DFT results

compound, method, remark, result
amorphous Ta0.8Y0.2O2.3 on 4H-SiC, r2SCAN with hybrid band edges, a learned potential made the glass, barrier height for holes going from 4H-SiC to Ta₀.₈Y₀.₂O₂.₃ 2.173 eV
amorphous SnO₂ on 4H-SiC, r2SCAN with hybrid band edges, a learned potential made the glass, barrier height for holes going from 4H-SiC to SnO₂ 2.063 eV
In₃Hf gate on amorphous HfO₂, r2SCAN with HSE06 band edges, a learned potential made the glass; doubtful, ΦBp 3.99 eV
"crystalline Hf₃TiN₄ gate on amorphous ZrO₂, with 4.5 interfacial O atoms per nm²", r2SCAN with HSE06 band edges, a learned potential made the glass; doubtful, ΦBp 3.868 eV
Cmcm CaAg(001) on a Cmc2₁ Bi₂SiO₅(100) substrate, r2SCAN+rVV10 with HSE06 band edges, this method failed a lab check: a barrier's change between two metals on one substrate, ΦBp 3.13 eV
R3m NiS(022̄1) on a R3̄m Bi₂Se₃(0001) substrate, r2SCAN+rVV10 with HSE06 band edges, this method failed a lab check: a barrier's change between two metals on one substrate, ΦBp 0.94 eV
amorphous Al0.9Ti0.1O1.55 on 4H-SiC, r2SCAN with hybrid band edges, a learned potential made the glass, barrier height for holes going from 4H-SiC to Al₀.₉Ti₀.₁O₁.₅₅ 3.093 eV
crystalline TaN gate on amorphous HfO₂, r2SCAN with HSE06 band edges, a learned potential made the glass; doubtful, ΦBp 3.233 eV
Cr gate on amorphous ZrO₂, r2SCAN with HSE06 band edges, a learned potential made the glass; doubtful, ΦBp 3.828 eV
Ni₃Sn gate on amorphous ZrO₂, r2SCAN with HSE06 band edges, a learned potential made the glass; doubtful, ΦBp 3.626 eV
crystalline MoVN₂ gate on amorphous HfSiO₄, r2SCAN with HSE06 band edges, a learned potential made the glass; doubtful, ΦBp 4.317 eV
crystalline W₃TaN₄ gate on amorphous HfO₂, r2SCAN with HSE06 band edges, a learned potential made the glass; doubtful, ΦBp 3.216 eV